zirconium nitride iodide (ZrNI) in P2_1/m by PET-MAD, harmonic (on a structure that the potential relaxed and DFT didn't) => MLIP ratio of the top to the bottom of the first phonon gap (1 if gapless) 1.13, EZP (ML potential) 49.8 meV/atom, MLIP vibrational entropy S_vib at 298 K 92.4 J/(mol K), harmonic phonon heat capacity at 298 K calculated with a machine-learned potential 62.4 J/(mol K)
tetragonal thallium indium ditelluride (TlInTe2) in I4/mcm by DFT (PBEsol) => frequency of the lowest Γ-point optical mode (negative values denote imaginary frequencies) 25.47 cm^-1, average linear thermal expansion coefficient at 300 K 28.15 10⁻⁶/K, CTE perpendicular to c at 300 K 34.34 10⁻⁶/K, linear thermal expansivity along c at 300 K 15.79 10⁻⁶/K, overall Grueneisen parameter (T = 300 K) 1.712, isobaric heat capacity at 300 K 102.40 J/(mol K)
intermetallic ThIr in Pnma by PBEsol, quasi-harmonic to first order, at constant pressure => PBEsol specific heat at constant pressure at 300 K 50.2 J/(mol K)
rubidium magnesium antimonide (RbMgSb) in P6_3/mmc, temperature: 300 by PET-MAD, anharmonic (SCPH), at 300 K, on a structure that the potential relaxed and DFT didn't => mean atomic volume at 300 K by SCPH with a machine-learned force field (MLFF) 37.78 Å3/atom, vibrational entropy at 300 K from SCPH with a machine-learning potential 131.1 J/(mol K)
beryllium zinc sulfide (BeZnS2) in P3m1 by PET-OMAD-S (machine-learned potential) => frequency of the lowest Γ-point optical mode (negative values denote imaginary frequencies) 110.5 cm^-1, average linear thermal expansion coefficient at 300 K 5.932 10⁻⁶/K, CTE perpendicular to c at 300 K 5.845 10⁻⁶/K, linear thermal expansivity along c at 300 K 6.106 10⁻⁶/K, overall Grueneisen parameter (T = 300 K) 0.729, isobaric heat capacity at 300 K 82.80 J/(mol K)
LaCu3Mn4O12 in Im-3 by PBEsol, quasi-harmonic to first order, at constant pressure, with the electrons' part, if any => PBEsol specific heat at constant pressure at 300 K 398 J/(mol K)
thallium mercury iodide (Tl2HgI4) in P2_1 by a learned potential, quasi-harmonic to first order, at constant pressure, on a structure that the potential relaxed and DFT didn't => Cp at 300 K (MLIP) 181.3 J/(mol K)
sodium copper antimonide (Na2CuSb) in Cmcm, element: Cu by PET-OMAD, harmonic (on a structure that the potential relaxed and DFT didn't) => MLIP ratio of the top to the bottom of the first phonon gap (1 if gapless) 1.09, EZP (ML potential) 22.7 meV/atom, MLIP vibrational entropy S_vib at 298 K 165.6 J/(mol K), harmonic phonon heat capacity at 298 K calculated with a machine-learned potential 96.4 J/(mol K), copper phonon band centre from a machine-learned interatomic potential 111 cm^-1, rms displacement of Cu along one axis at 298 K from a machine-learned potential 0.155 Å
α-zinc orthovanadate (Zn3V2O8) by r2SCAN, quasi-harmonic to first order, at constant pressure, with the electrons' part, if any => r2SCAN isobaric heat capacity at 300 K 250 J/(mol K)
half-Heusler TaRuSb, element: Sb by PBEsol, harmonic => ω_upper/ω_lower for the first phonon band gap (PBEsol, 1 if none) 1.04, zero-point vibrational energy calculated with PBEsol 31.7 meV/atom, phonon entropy at 298 K calculated with the PBEsol functional 96.9 J/(mol K), average Sb vibrational frequency (PBEsol) 165 cm^-1, mean force constant of Sb (PBEsol) 214 N/m, single-axis r.m.s. vibration amplitude of antimony at 0 K calculated with the PBEsol functional 0.0311 Å
scandium niobium gallium silicide (ScNb4GaSi3) in P-1 by a learned potential, quasi-harmonic to first order, at constant pressure, on a structure that the potential relaxed and DFT didn't => Cp at 300 K (MLIP) 199.8 J/(mol K)
O1 S1 Sn1 in P2_13 by DFT (PBEsol) => frequency of the lowest Γ-point optical mode (negative values denote imaginary frequencies) 103.3 cm^-1, average linear thermal expansion coefficient at 300 K 8.552 10⁻⁶/K, overall Grueneisen parameter (T = 300 K) 1.225, isobaric heat capacity at 300 K 64.74 J/(mol K), S at 298.15 K 77.61 J/(mol K)